Calculated properties

We ran r²SCAN+rVV10 on Br2 I1 Na3 [Immm, no. 71] and found that its occupation n_5p per I atom is 5.7, its occupied I 5p band centre relative to the VBM is -0.94 eV, its occupation n_4p per Br atom is 5.7 and its occupied Br 4p band centre relative to the VBM is -1.54 eV.
When Ni16 Y2 Zn1 [R3m, no. 160] is calculated with r²SCAN with spin–orbit coupling, the magnetic anisotropy energy density is 0.56 MJ/m³, the μ₀H_a is 3.9 T, the hardness parameter κ is 2.34, the theoretical maximum energy product is 26 kJ/m³ and the total spin magnetisation (μ₀M_spin) is 0.36 T.
When a (11-20)-oriented surface of Cl3 K1 Ni1 [P6_3cm, no. 185] (KCl termination above 2 Cl) is calculated with r²SCAN+U, the γ_surf is 0.13 J m-2.
When Fe1 Ga5 Nb1 [P4/mmm, no. 123] is calculated with PET-OMat-S (machine-learned potential) (remark: without LO-TO splitting), the highest phonon wavenumber at q = 0 (without LO–TO splitting) is 291 1/cm.
When Ca1 Hf1 La2 O6 [R3, no. 146] is calculated with DFT (r2SCAN), the elastic stiffness constant C15 is 6.5 GPa.
When the Hf2Si/Si (100) metal-semiconductor junction, with Ti segregated at the interface is calculated with r²SCAN with HSE06 band edges (remark: this method failed its lab check), the n-type Schottky barrier is 0.27 eV and the p-type Schottky barrier is 0.85 eV.
When Lu2 O2 Se1 [P-3m1, no. 164] is calculated with DFT (r2SCAN), the volume per atom is 16.2 Å³/atom.
We ran DFT (r2SCAN) on CsZr2(PO4)3 [R-3c] (at 300 K) and found that its phonon thermal conductivity along the a axis is 1.9 W m-1 K-1, its b-axis lattice thermal conductivity is 1.9 W m-1 K-1 and its lattice thermal conductivity along the c axis is 2.2 W m-1 K-1.
When Co1 Sn2 Y1 [Immm, no. 71] is calculated with DFT (r2SCAN), the Fermi-level DOS projected onto Y 4d orbitals (per eV per Y atom) is 0.40, the Fermi-level DOS projected onto Co 3d orbitals (per eV per Co atom) is 0.77, the Fermi-level DOS projected onto Sn 5s orbitals (per eV per Sn atom) is 0.025 and the Fermi-level DOS projected onto Sn 5p orbitals (per eV per Sn atom) is 0.17.
When Ag1 Cr1 Zr2 [P4/mmm, no. 123] ((001)-plane biaxial strain: +1%) is calculated with rSCAN, the density of states within about 0.2 eV of the Fermi energy is 0.954 states/eV per atom and the mean magnitude of the group velocity on the Fermi surface is 3.176 10⁵ m/s.
When Cl6 Ta1 Tl2 [C2/m, no. 12] is calculated with hybrid DFT (HSE06), the calculated minimum direct energy gap is 1.47 eV.
When Cs1 Rb3 S8 Sc4 [R3m, no. 160] is calculated with WC (remark: doubtful: it includes the strain energy of another functional's geometry), the mixing enthalpy with respect to R3m CsScS2 and R3m RbScS2 is 3.358 meV atom⁻¹.
When RhZn5 [Immm] is calculated with DFT (r2SCAN), the resistivity–mean free path product along the worst axis is 26.4 ×10⁻¹⁶ Ω m².
We ran MACE-MPA-0 (machine-learned potential) on Hf1 O2 [Pa-3, no. 205] and found that its lowest zone-center optical phonon frequency (negative if imaginary) is -126.5 1/cm.
We ran mBEEF on Li3 Nb1 O4 [Pmn2_1, no. 31] and found that its calculated band gap is 5.88 eV.
We ran r²SCAN+D3(BJ)-ATM on K1 Sc1 Se2 [R-3m, no. 166] (remark: without LO-TO splitting) and found that its highest phonon wavenumber at q = 0 (without LO–TO splitting) is 283 1/cm.
We ran DFT (r2SCAN) on Ca2 O6 Rh1 Sb1 [P2_1/c, no. 14] (absolute temperature 600 K) and found that its phonon thermal conductivity along the a axis is 3.5 W m-1 K-1, its b-axis lattice thermal conductivity is 3.6 W m-1 K-1 and its lattice thermal conductivity along the c axis is 3.2 W m-1 K-1.
When thulium incorporated on the aluminum sublattice in B1 AlN is calculated with r²SCAN with HSE06 band edges, the ZPL for capture of a valence-band hole (initial charge state -1) is 5.83 eV, the lattice reorganization energy λ (h⁺ capture, initial q = -1) is 0.71 eV, the mean phonon energy of the q → q + 1 hole-capture transition with q = -1 is 101 meV, the lower bound to the Huang-Rhys S factor for hole capture at a centre in charge state -1 is 7.0, the classical energy barrier for hole capture by multiphonon emission at charge -1 is 9.24 eV and the luminescence peak if a centre of charge -1 captures a hole radiatively is 5.12 eV.
We ran r²SCAN+U on Al1 Fe1 O4 Zn1 [Imma, no. 74] and found that its elastic stiffness constant C44 is 123 GPa, its elastic stiffness constant C55 is 119 GPa and its elastic stiffness constant C66 is 59.8 GPa.
We ran r²SCAN shifted to the HSE06 gap on O6 Pb3 Rb2 [C2/m, no. 12] and found that its refractive index n (λ → ∞) is 2.16, its high-frequency dielectric constant is 4.65, its n(589 nm) is 2.68, its Δn(λ → ∞) is 0.273, its birefringence at 589 nm is 0.846 and its energy at which direct absorption first reaches 1 per micrometre is 2.26 eV.
When a (110) film of NbPdZn2 (about 8 Å thick (on the ordered crystal's own axes), with Ta for the outermost Nb) is calculated with hybrid DFT (HSE06), the calculated band gap is 0.00 eV.
When Ni1 Pt1 Y2 [P2_1/m, no. 11] is calculated with DFT (r2SCAN), the unscreened plasma frequency is 3.54 eV, the root-mean-square Fermi velocity is 3.88 ×10⁵ m/s, the product of electrical resistivity ρ and carrier mean free path λ is 16.1 ×10⁻¹⁶ Ω m², the lowest Drude plasma frequency is 2.81 eV, the maximum plasma frequency is 4.05 eV and the product of resistivity and electron mean free path along the most favourable axis is 12.9 ×10⁻¹⁶ Ω m².
We ran DFT (r2SCAN) on Ag2 Mg5 Y1 [Immm, no. 71] and found that its EFG tensor eigenvalue V_zz for Y is 6.48 ×10²¹ V/m², its Y-site field-gradient asymmetry parameter is 0.50, its EFG tensor eigenvalue V_zz for Ag is 5.65 ×10²¹ V/m² and its Ag-site field-gradient asymmetry parameter is 0.70.
We ran r²SCAN+rVV10 on TlEr3Te2 [C2/m] (remark: 4f moments left out) and found that its net magnetic moment μ is 0.00 μB per atom.